Q: What does r2SCAN+rVV10 give for Co₂FeAl(111) (Fm3̄m) on a C(111) (Fd3̄m) substrate, lattice match 2?
A: The shortest interatomic distance across the interface is 1.87 Å.

Task: estimate the DFT (r2SCAN) result for Sr2Au4ZnSi3 [P-4m2].
Answer: N_4d(E_F) of Sr in states/(eV·Sr atom) 0.54, N_5d(E_F) of Au in states/(eV·Au atom) 0.12, N_3d(E_F) of Zn in states/(eV·Zn atom) 0.008 and N_3p(E_F) of Si in states/(eV·Si atom) 0.48

Q: What does DFT (r2SCAN) give for YPtAuGa2 [P4/nmm]?
A: The optical reflectivity R at 450 nm is 45 %, the optical reflectivity R at 550 nm is 56 %, the optical reflectivity R at 633 nm is 64 % and the optical reflectivity R at 650 nm is 66 %.

Q: What does r2SCAN+U give for rhombohedral GdCr₃(BO₃)₄?
A: The bulk modulus K is 192 GPa.

Q: What does DFT (r2SCAN) give for a (100) slab of Cu₃(AsF₆)F₆ [Im3̄m] (outermost layer a half layer of F, subsurface F)?
A: The azimuthally averaged tensile surface stress is 1.0 N/m.

Q: What does r2SCAN+rVV10 give for alpha-BeI2 [Ibam] (at 300 K)?
A: The 3rd-order/2nd-order force ratio in percent for thermal displacements with classical statistics is 21, the percentage contribution of four-phonon processes to the scattering of heat-carrying phonons is 21 and the off-diagonal contribution to lattice thermal conductivity in percent is 6.

Task: estimate the MS-PBEl result for a (101) slab of Ba₂Rh [P4₂/mnm] (d_slab = 7.7 Å).
Answer: density of states within about 0.2 eV of the Fermi energy 0.913 states/eV per atom

Q: What does DFT-PBEsol give for Mg₂HfZrN₄ [P2/m] (remark: doubtful)?
A: The static k value is 46.7.

Q: What does DFT (r2SCAN) give for Rh₂Ga₃ [P3̄m1]?
A: The free-carrier plasma energy without interband screening is 5.98 eV, the smallest principal Drude plasma energy ħω_p is 5.39 eV, the first (lowest) plasmon energy is 15.01 eV, the solar absorptance at zero transmittance is 39 %, the visible light transmittance of a 10 nm film is 32 % and the width of the hyperbolic frequency range is 0.00 eV.

Task: estimate the DFT (r2SCAN) result for CaCo₂SbN [Cmcm].
Answer: magnitude of e²qQ/h at the Co site 60.2 MHz, frequency of the uppermost Co NQR line 12.1 MHz, Sb-site V_zz 7.79 ×10²¹ V/m², η of the EFG at Sb 0.35, magnitude of e²qQ/h at the Sb site 102 MHz and frequency of the uppermost Sb NQR line 30.0 MHz

Task: estimate the DFT (r2SCAN) result for Ti₃Ni₂B₆ [Cmmm].
Answer: V/N 9.1 Å3/atom

Q: What does r2SCAN+rVV10 give for La₂H₂ICl₃ [P3m1]?
A: The centre of gravity of the occupied I 5p states with respect to the top of the valence band is -1.09 eV, the number of 3p electrons per chlorine atom in filled states is 5.4 and the centre of gravity of the occupied Cl 3p states with respect to the top of the valence band is -2.71 eV.

Task: estimate the r2SCAN+rVV10 result for Al(100) (Fm3̄m) on a ZrO₂(111) (P2₁/c) substrate.
Answer: shortest interatomic distance across the interface 1.81 Å and interface dipole barrier 0.989 eV

Task: estimate the DFT (r2SCAN) result for Ba5Ge2N6 [C2/c].
Answer: convex hull distance ΔE_hull 7 meV atom⁻¹, E_coh 4.31 eV/atom and volumetric mass density 5.78 g/cm^3

Task: estimate the DFT (r2SCAN) result for Ta₂NbMo₈ [C2/m].
Answer: average QTAIM charge of Ta 0.47 e, average QTAIM charge of Nb 0.65 e and average QTAIM charge of Mo -0.20 e

Q: What does hybrid DFT (HSE06) give for Ga in place of Si at the interface of TiSi(010) on Si(110) (1.59×10¹⁴ per cm²) (remark: an idealized interface; the same calculation in r2SCAN failed its lab check)?
A: The change in n-type Schottky barrier height (doped − undoped) is 0.13 eV.

Q: What does DFT (r2SCAN) give for TiNb6Mn2 [C2/m]?
A: The average QTAIM charge of Ti is 1.00 e, the average QTAIM charge of Nb is 0.02 e and the average QTAIM charge of Mn is -0.55 e.

Task: estimate the r2SCAN+rVV10 result for C₂₂H₂₀N₂O₃ [P1].
Answer: convex hull distance ΔE_hull 289 meV atom⁻¹, E_coh 5.02 eV/atom and volumetric mass density 1.37 g/cm^3

Q: What does GW (G0W0@PBE) give for CaZn₂O₃ [P3m1] (at p = 12 GPa)?
A: The calculated band gap E_g is 2.53 eV.

Task: estimate the PBEsol on HSE06 bands + SOC result for ZnCdSSe [Pmm2].
Answer: spherically averaged electron mobility μ_n (300 K) 517.4 cm²/(V s) and 300 K hole mobility μ_p, avg. over crystal directions 61.95 cm²/(V s)

Task: estimate the DFT (r2SCAN) result for Ca4Al6O12(SO4) [I-4].
Answer: high-frequency dielectric constant 2.47, ionic contribution to the dielectric constant 4.81, refr. index 1.57, birefringence Δn 0.001, sub-bandgap reflectance 0.050 and α_e 31.2 Å³ per formula unit
In experiments on Ca4Al6O12(SO4) (cubic), the refractive index is 1.568.

Task: estimate the hybrid DFT (HSE06) result for AgHgNiF₆ [C2/c].
Answer: calculated band gap E_g 2.25 eV

Task: estimate the DFT (r2SCAN) result for CrFeNi [I4mm].
Answer: width of the hyperbolic frequency range 0.00 eV and mean imaginary dielectric constant ε₂ due to interband transitions at wavelengths of 800 to 2500 nm 38

Q: What does DFT (r2SCAN) give for Nb₆ZnSn [Cmmm]?
A: The average Bader volume of Nb is 17.3 Å³, the average Bader volume of Zn is 16.3 Å³ and the average Bader volume of Sn is 22.4 Å³.

Task: estimate the DFT (r2SCAN) result for MnRh14Pt [P4/mmm].
Answer: enthalpy of formation -0.06 eV/atom

Q: What does r2SCAN+U give for K₃UI₂Br₆ [C2/m]?
A: The average QTAIM charge of K is 0.86 e, the average QTAIM charge of U is 2.30 e, the average QTAIM charge of I is -0.78 e and the average QTAIM charge of Br is -0.55 e.

Q: What does hybrid DFT (HSE06) give for KMnO₂ [P2₁/m]?
A: The calculated lowest direct bandgap is 3.92 eV.

Task: estimate the DFT (r2SCAN) result for Sr₁₂Au₆Sn [Im3̄].
Answer: elastic shear modulus 8.8 GPa, Young's modulus of elasticity 23.6 GPa, Poisson's ratio ν 0.34, volumetric mass density 5.76 g/cm^3, bulk modulus of elasticity 24.2 GPa and elastic anisotropy (universal index) 0.87

Q: What does PET-OMat-S (machine-learned potential) give for ScRuNiIn [F4̄3m] (remark: without LO-TO splitting)?
A: The highest phonon wavenumber at q = 0 (without LO–TO splitting) is 229 cm-1.

Q: What does r2SCAN+rVV10 give for melt-quenched amorphous niobium titanium zirconium oxide (Ti/(Nb+Ti+Zr) = 0.23, Zr/(Nb+Ti+Zr) = 0.15) (remark: a learned potential made the glass; this method failed its lab check; its conductivities tend to be low)?
A: The κ_AF(100 K) is 0.441 W m⁻¹ K⁻¹, the κ_AF(150 K) is 0.611 W m⁻¹ K⁻¹, the κ_AF(200 K) is 0.732 W m⁻¹ K⁻¹, the κ_AF(250 K) is 0.819 W m⁻¹ K⁻¹, the κ_AF(400 K) is 0.965 W m⁻¹ K⁻¹ and the κ_AF(500 K) is 1.01 W m⁻¹ K⁻¹.

Task: estimate the r2SCAN+rVV10 result for amorphous Si56Al35Zr9 oxynitride with 34% N (remark: a learned potential made the glass).
Answer: c_v (harmonic, 500 K) 0.894 J g⁻¹ K⁻¹ and c_v (harmonic, 600 K) 0.950 J g⁻¹ K⁻¹

Q: What does DFT (r2SCAN) give for BaCu₂ [P6/mmm]?
A: The number of 5p electrons per barium atom in filled states is 6.0, the occupied Ba 5p band centre relative to E_F is -13.92 eV, the number of 3d electrons per copper atom in filled states is 9.9 and the occupied Cu 3d band centre relative to E_F is -2.94 eV.